Computed values

Compound	System	Functional	Remark	Binding energy E$_b$ for $\mathrm{C_{O}}^{6+}$ + $\mathrm{Si_{In}}^{+}$ → ($\mathrm{C_{O}}$–$\mathrm{Si_{In}}$)$^{7+}$ (positive if bound) [eV]
bixbyite indium sesquioxide	$\mathrm{C_{O}}$–$\mathrm{Si_{In}}$ pair	r2SCAN meta-GGA	the host may rearrange around C_O–Si_In(+7); C_O–Si_In(+7) may not be converged; C_O(+6) may not be converged	-0.39